Calculated properties

Compound	Space group	Theory	Remark	Result
KMg2Cd2As3	No. 166	DFT-r2SCAN	-	unit-cell volume (hexagonal axes) 616.3 Å³; number of formula units Z 3
Sc3CoNiZn	No. 139	N12	-	unit-cell volume 384.0 Å³; number of formula units Z 4
GdAuOSe	No. 67	DFT-r2SCAN	-	unit-cell volume (Z = 4) 306.7 Å³
dicopper sulfide	No. 224	r²SCAN0	-	unit-cell volume (Z = 2) 120.2 Å³
Tl2ZnSe4	No. 1	vdW-DF-cx	-	unit-cell volume (7 atoms) 179.8 Å³
Sc4CoPd2Zn	R-3m	DFT-r2SCAN	-	unit-cell volume (hexagonal axes, 24 atoms) 421.0 Å³; volume per atom 17.54 Å³
antifluorite sodium monosulfide	-	OFR2	-	unit-cell volume (Z = 4) 270.2 Å³
Ag4SnGe3P4H12I8Br4	No. 1	DFT-HSE06	-	unit-cell volume 1011 Å³; number of formula units Z 1
CaO3	Aea2	DFT-HSE06	-	unit-cell volume (16 atoms) 196.6 Å³; volume per atom 12.29 Å³
Cs2SnS3	No. 15	DFT-r2SCAN	-	unit-cell volume (Z = 4) 824.6 Å³; volume per atom 34.36 Å³
KTlSe	No. 57	r²SCAN+rVV10	-	unit-cell volume 367.8 Å³; number of atoms in the cell 12
HfTe	No. 129	DFT (LDA)	-	unit-cell volume 91.42 Å³; number of formula units Z 2
Al9Ga3N2	No. 164	DFT-PBEsol	-	unit-cell volume 218.1 Å³; number of formula units Z 1
CoRuNi2Si4	No. 99	DFT-PBEsol	-	unit-cell volume (8 atoms) 93.30 Å³; volume per atom 11.66 Å³
Sn2SeS3	No. 2	r²SCAN+rVV10	-	unit-cell volume 290.9 Å³; number of formula units Z 2; volume per atom 24.24 Å³
Ba3Mg2Zn	No. 123	DFT-HSE06	-	unit-cell volume 237.5 Å³; number of formula units Z 1; volume per atom 39.58 Å³
CsNa2VSe4	No. 121	r²SCAN+rVV10	-	unit-cell volume (Z = 2) 496.2 Å³
β-brass (CuZn)	Pm-3m	PBE+D3(BJ)	-	unit-cell volume 24.81 Å³; number of formula units Z 1
Sr2TiMnO6	No. 225	SevenNet-l3i5 (machine-learned potential)	not the ground state	unit-cell volume 473.0 Å³; number of atoms in the cell 40
AgCd	No. 221	r²SCAN+rVV10	-	unit-cell volume 36.88 Å³; number of formula units Z 1
Nb3S2	No. 139	rev-vdW-DF2	-	unit-cell volume (10 atoms) 171.3 Å³
SrSnO3	Cmcm	rigid-ion Morse (force field)	-	unit-cell volume (Z = 4) 266.8 Å³
TmAgSn	P63mc	DFT-r2SCAN	-	unit-cell volume (Z = 2) 138.1 Å³
Zr2Nb2FeCo	No. 90	DFT-PBEsol	-	unit-cell volume (12 atoms) 195.0 Å³
Ba6SiGeI4	No. 43	DFT-PBE	-	unit-cell volume 4353 Å³; number of atoms in the cell 96; volume per atom 45.35 Å³
In4Al2As3Sb3	No. 156	PBE+D3	-	unit-cell volume (Z = 1) 364.8 Å³
La4Bi3Te	No. 69	DFT-r2SCAN	-	unit-cell volume (32 atoms) 1160 Å³
HfZrZn2	Fm-3m	MACE-MPA-0 (machine-learned potential)	-	unit-cell volume (16 atoms) 292.1 Å³; volume per atom 18.26 Å³
AlZr2Au3	No. 123	DFT-PBEsol	-	unit-cell volume (Z = 1) 107.1 Å³; volume per atom 17.85 Å³
WMoN2	No. 8	PET-OMat-S (machine-learned potential)	-	unit-cell volume 242.8 Å³; number of formula units Z 6; volume per atom 10.12 Å³
Ti4CN3	C2/m	GFN1-xTB (tight binding)	-	unit-cell volume (16 atoms) 149.7 Å³
GaPbIO6	No. 149	SevenNet-l3i5 (machine-learned potential)	-	unit-cell volume 129.4 Å³; number of formula units Z 1